Compound & Symmetry & Functional & Remark & Result \\
\hline
t-Te & - & LDA & - & conventional cell volume 95.35 Å³; number of atoms in the cell 3 \\
In$_{3}$Al$_{2}$Sb$_{5}$ & I$\bar{4}$m2 & MACE-MPA-0 (machine-learned potential) & - & conventional cell volume 669.0 Å³; number of formula units Z 2 \\
IrPb & Cmcm & LDA & - & conventional cell volume 162.8 Å³; number of formula units Z 4; volume per atom 20.35 Å³ \\
Co$_{3}$Ga$_{2}$ & I4/mmm & r2SCAN & - & conventional cell volume (Z = 2) 116.7 Å³ \\
ordered ZnS$_{0.4}$Se$_{0.4}$Te$_{0.2}$ & R3m & PET-MAD-S 1.6 (machine-learned potential) & - & conventional cell volume (hexagonal axes) 676.4 Å³; number of atoms in the cell 30; volume per atom 22.55 Å³ \\
Ba$_{3}$Mn$_{2}$O$_{5}$ & Immm & r2SCAN+rVV10 & not the ground state & conventional cell volume (Z = 2) 324.1 Å³ \\
Hf3VFe4 & P4/mmm & PBEsol & - & conventional cell volume 111.7 Å³; number of atoms in the cell 8 \\
Fe & Fm$\bar{3}$m & PBEsol & doubtful & conventional cell volume 39.42 Å³; number of atoms in the cell 4; volume per atom 9.856 Å³ \\
Li$_{2}$MgHgAs$_{2}$ & P$\bar{4}$m2 & SOGGA & - & conventional cell volume 118.3 Å³; number of formula units Z 1 \\
MgZn$_{3}$Te$_{4}$ & P$\bar{4}$3m & HSE06 & - & conventional cell volume 241.5 Å³; number of formula units Z 1; volume per atom 30.19 Å³ \\
BaAu$_{4}$Bi & F$\bar{4}$3m & r2SCAN & - & conventional cell volume 554.4 Å³; number of formula units Z 4; volume per atom 23.10 Å³ \\
Pt$_{3}$RhAl$_{4}$ & R3 & PBEsol & - & conventional cell volume (hexagonal axes, 24 atoms) 341.7 Å³ \\
beta-Ga$_{2}$O$_{3}$ & C2/m & GFN1-xTB (tight binding) & - & conventional cell volume (20 atoms) 223.7 Å³; volume per atom 11.18 Å³ \\
La4B3N6 & C2/m & r2SCANh & - & conventional cell volume 796.6 Å³; number of formula units Z 4 \\
ordered ZnGeP$_{0.5}$As$_{1.5}$ & C2 & PBEsol & - & conventional cell volume 346.3 Å³; number of atoms in the cell 16 \\
CdGeBi$_{2}$ & P$\bar{4}$m2 & PET-MAD-S 1.6 (machine-learned potential) & - & conventional cell volume (Z = 1) 116.2 Å³ \\
YSbV$_{2}$O$_{8}$ & I$\bar{4}$m2 & LDA & - & conventional cell volume 312.4 Å³; number of atoms in the cell 24 \\
PtCu & P6$_{3}$/mmc & r2SCAN & - & conventional cell volume (Z = 2) 60.30 Å³ \\
ZrTiMoN$_{3}$ & P3m1 & MACE-MPA-0 (machine-learned potential) & - & conventional cell volume (6 atoms) 64.71 Å³; volume per atom 10.78 Å³ \\
Tl$_{4}$U$_{3}$PuSe$_{8}$ & R$\bar{3}$m & r2SCAN+rVV10 & - & conventional cell volume (hexagonal axes, 48 atoms) 1440 Å³; volume per atom 29.99 Å³ \\
GaAl$_{2}$N$_{3}$ & Imm2 & r2SCAN & - & conventional cell volume (Z = 2) 128.9 Å³ \\
NdNi2As2 & P4/nmm & PBEsol & - & conventional cell volume (Z = 2) 161.2 Å³ \\
TiNiSi$_{4}$ & R$\bar{3}$m & MACE-MPA-0 (machine-learned potential) & - & conventional cell volume (hexagonal axes, 18 atoms) 266.0 Å³; volume per atom 14.78 Å³ \\
PAsO$_{4}$ & Cmcm & SevenNet-0 (machine-learned potential) & - & conventional cell volume (Z = 4) 304.3 Å³ \\